1. BaRhIrSn2 (P4/nmm), neutral Sn antisite on the Rh site, 30-atom cell, from the pure elements: PET-OMat-S (machine-learned potential) defect formation energy 1.02 eV
2. MnCoP (Pnma), neutral Co vacancy, Co-rich: r2SCAN meta-GGA defect formation energy 1.29 eV
3. zircon-type hafnium silicate, neutral O vacancy, O-rich: r2SCAN meta-GGA defect formation energy 6.19 eV
4. BaPbZr2O6 (Cm), neutral Cu in an interstitial position, 30-atom cell, from the pure elements: MACE-MPA-0 (machine-learned potential) defect formation energy 1.87 eV
5. ordered Ga0.25Al0.75Sb (P3m1), neutral Sb antisite on the Ga site, 32-atom cell, from the pure elements: HSE06 hybrid DFT (remark: doubtful: it includes the strain energy of another functional's geometry) defect formation energy 1.88 eV
6. ordered Cd0.25Zn0.75Te (P-4m2), neutral H in an interstitial position, 32-atom cell, from the pure elements: HSE06 hybrid DFT (remark: doubtful: it includes the strain energy of another functional's geometry) defect formation energy 2.23 eV
7. FeCo10B3 (Fm-3m), neutral Fe vacancy, Fe-rich: r2SCAN meta-GGA defect formation energy 1.65 eV
8. InGa5P2As4 (Cm), neutral Ga antisite on the As site (site 2 of 4), 36-atom cell, from the pure elements: HSE06 hybrid DFT (remark: doubtful: it includes the strain energy of another functional's geometry) defect formation energy 2.28 eV
9. La6Ge2Te3S (P-1), neutral La interstitial, 36-atom cell, from the pure elements: DFT (PBEsol) defect formation energy 3.14 eV
10. YRh2GaSi (P4/nmm), neutral interstitial Ga, 30-atom cell, from the pure elements: HSE06 hybrid DFT (remark: doubtful: it includes the strain energy of another functional's geometry) defect formation energy 2.06 eV
11. Ac2Si2S7 (P-1), neutral Si vacancy, Si-rich: r2SCAN meta-GGA defect formation energy 3.70 eV
12. Ta4CN (C2/m), neutral interstitial N, 36-atom cell, from the pure elements: r²SCAN+D3(BJ)-ATM (remark: doubtful: it includes the strain energy of another functional's geometry) defect formation energy -1.30 eV